Ga2Y (space group No. 191)
functional: r2SCAN
pressure dependence ∂νi/∂P of the highest-frequency vibration: 4.1 cm-1/GPa
Grüneisen constant of the highest-frequency vibration: 1.17
minimum mode Grüneisen parameter for frequencies at or above 50 cm-1: 1.17
modulus of volume elasticity: 79 GPa

LaBN2 (space group P-1)
functional: r2SCAN
pressure dependence ∂νi/∂P of the highest-frequency vibration: 4.1 cm-1/GPa
Grüneisen constant of the highest-frequency vibration: 0.40
minimum mode Grüneisen parameter for frequencies at or above 50 cm-1: -0.12
modulus of volume elasticity: 119 GPa

sinoite (disilicon dinitride oxide)
functional: r2SCAN
pressure dependence ∂νi/∂P of the highest-frequency vibration: 3.7 cm-1/GPa
Grüneisen constant of the highest-frequency vibration: 0.46
modulus of volume elasticity: 135 GPa

pyrargyrite Ag3SbS3 (space group R3c)
functional: r2SCAN+rVV10
pressure dependence ∂νi/∂P of the highest-frequency vibration: 0.3 cm-1/GPa
Grüneisen constant of the highest-frequency vibration: 0.03
minimum mode Grüneisen parameter for frequencies at or above 50 cm-1: -0.02
modulus of volume elasticity: 36 GPa

AlB2 (space group P6/mmm)
functional: r2SCAN
pressure dependence ∂νi/∂P of the highest-frequency vibration: 5.5 cm-1/GPa
Grüneisen constant of the highest-frequency vibration: 1.05
minimum mode Grüneisen parameter for frequencies at or above 50 cm-1: 1.05
modulus of volume elasticity: 188 GPa
measured: bulk modulus 170 GPa